Calculated properties

NdCeGeCl2 in P3m1 by r2SCAN+rVV10 -> net moment without the 4f moments of Nd 0.00 μB per formula unit